Computed values

Calculations on the (331) surface of LiNbRu2 in Fm-3m with DFT-r2SCAN yield a work function of 3.96 eV.
Calculations on the (001) face of tetragonal Ti₂Sn intermetallic in I4/mmm, tetragonal (18.0 Å thick) with BEEF-vdW yield a work function of 3.66 eV.
With DFT-r2SCAN, we obtain for the (100) face of orthorhombic HoCo₂In intermetallic in Pmma, orthorhombic (terminated by a half layer of Co over HoCoIn) a work function of 3.91 eV.
Calculations on a (001)-oriented tetragonal scandium copper silicide ScCu₂Si₂ surface in I4/mmm, tetragonal (terminated by 2 Cu over Si) with DFT-r2SCAN yield a work function of 4.40 eV.
Calculations on the (112) face of tetragonal Fe₃Co₂ intermetallic in I4/mmm, tetragonal with DFT-r2SCAN yield a work function of 4.35 eV.
With DFT-r2SCAN, we obtain for a (103)-oriented tetragonal calcium cobalt silicide CaCo₂Si₂ surface in I4/mmm, tetragonal (terminated by Co over Si) a work function of 3.85 eV.
With r2SCAN+rVV10, we obtain for substitutional phosphorus on the sulfur site (site 2 of 2) in a sheet of nickel copper sulfide NiCuS₄ (1 in every 24 substituted) a work function of 5.12 eV.
With DFT-r2SCAN, we obtain for a (31-2)-oriented monoclinic Cr₅Te₈ surface a work function of 5.01 eV.
With DFT-PBEsol, we obtain for a (001)-oriented film of LaAuIn intermetallic (thickness: approx. 12 Å, indexing: ordered cell) a work function of 3.09 eV.
With DFT-r2SCAN, we obtain for the (100) surface of Hf2GaSb3 in P-4m2 (ending in HfGaSb over HfSb2) a work function of 4.22 eV.
Calculations on the (001) surface of CePd7Au4 in P-1 with DFT-r2SCAN yield a work function of 4.96 eV.
Calculations on a (100) film of Sr2NiO3Cl (about 8 Å thick, with Co for the outermost Ni) with DFT-PBEsol yield a work function of 4.38 eV.
Calculations on the (001) surface of Sr3ZnIn in Cmcm (5.6 Å film) with DFT-r2SCAN yield a work function of 2.75 eV.
With DFT-r2SCAN, we obtain for a (010)-oriented orthorhombic lanthanum gold aluminum silicide La₂Au₅Al₈Si₂ surface in Cmmm, orthorhombic (terminated by Au over 2 Al, Au, 2 Al, Au and 2 Al) a work function of 4.24 eV.
Calculations on the (11-20) surface of Sc2Hf3Ir3Cu2Sn2Sb3 in R3m with DFT-r2SCAN yield a work function of 4.12 eV.
With SOGGA, we obtain for the (11-20) face of rhombohedral TaWMo₄Al₂ intermetallic in R-3m, rhombohedral (11.1 Å thick) a work function of 4.58 eV.
Calculations on a (0001)-oriented beta-DyAl₃ surface in R-3m, rhombohedral with DFT-PBEsol yield a work function of 4.09 eV.
Calculations on a sheet of TaSn2S6 in C2/m (1 layer) with DFT-r2SCAN yield a work function of 5.54 eV.
Calculations on a (010)-oriented orthorhombic lanthanum germanide La₅Ge₆ surface in Cmmm, orthorhombic (terminated by La over Ge) with DFT-r2SCAN yield a work function of 2.29 eV.
With DFT-r2SCAN, we obtain for the (112) face of tetragonal Ni₆CuGa intermetallic in P4/mmm, tetragonal a work function of 4.90 eV.
Calculations on a (01-12)-oriented rhombohedral gallium telluride Ga₇Te₁₀ surface in R32, rhombohedral (terminated by 2 Te over 2 Ga) with r2SCAN+rVV10 yield a work function of 4.55 eV.
With DFT-r2SCAN, we obtain for the (10-10) face of rhombohedral In₆Bi intermetallic in R-3, rhombohedral (terminated by In over In and In) a work function of 3.94 eV.
With DFT-PBEsol, we obtain for the (001) face of monoclinic Ta₃Nb₈ intermetallic in C2/m, monoclinic (12.4 Å thick) a work function of 3.89 eV.
With r2SCAN+rVV10, we obtain for a (100)-oriented tetragonal indium bismuth selenide In₂BiSe surface in I4₁/amd, tetragonal a work function of 4.20 eV.